Calculated properties

| Crystal | Symmetry | Functional | Result |
|---|---|---|---|
| trigonal TiGa$_2$Se$_4$ | P3m1 | hybrid DFT (HSE06) | cell volume V 186.6 Å³; number of atoms in the cell 7 |
| cubic AgLaSrGe | F$\bar{4}$3m | r²SCAN-L | cell volume V 442.9 Å³; number of formula units Z 4; volume per atom 27.68 Å³ |
| ScNb3O6 | P63/mcm | hybrid DFT (HSE06) | cell volume V 234.8 Å³; number of atoms in the cell 20 |
| Sc2Se3 | R-3 | DFT (r2SCAN) | cell volume V (hexagonal axes, 30 atoms) 740.0 Å³ |